| Formula | Space group | Theory | Density of states at the Fermi energy [per eV per atom] |
|---|---|---|---|
| rock-salt TbBi | - | r²SCAN+rVV10 | 0.12 |
| tetragonal RbMnTe₂ | I4̄m2, No. 119 | r²SCAN+rVV10 | 0.38 |
| orthorhombic Ca₃Cu₂Sb₃ | Cmcm, No. 63 | DFT-r2SCAN | 0.27 |
| tetragonal MgCuSn₂P₄ | I4̄, No. 82 | DFT-r2SCAN | 0.45 |
| monoclinic Zr₂PtGe | P2₁/m, No. 11 | DFT-r2SCAN | 0.66 |
| triclinic Mn₂Al₁₃ | P1̄, No. 2 | DFT-r2SCAN | 0.37 |
| orthorhombic Cr₅Ir₆Si | Immm, No. 71 | DFT-r2SCAN | 0.44 |
| monoclinic Ba₂C₂At | C2/c, No. 15 | r²SCAN+rVV10 | 0.54 |
| orthorhombic Y₅Sn₂Sb₂ | Cmce, No. 64 | r²SCAN+rVV10 | 0.58 |
| ScMnRhSi2 | I-4m2 | DFT-r2SCAN | 0.33 |
| cubic DyHg | Pm3̄m, No. 221 | DFT-r2SCAN | 0.72 |
| tetragonal La₅YMg₂ | I4/mmm, No. 139 | DFT-r2SCAN | 1.22 |
| Mg5Au6Ge | Cmmm | DFT-r2SCAN | 0.29 |
| AuSnGeAs | R3m | r²SCAN+rVV10 | 0.33 |
| NbIr5Al4 | P4/mmm | DFT-r2SCAN | 0.18 |
| orthorhombic ZrPd₃Au₂ | Cmmm, No. 65 | DFT-r2SCAN | 0.32 |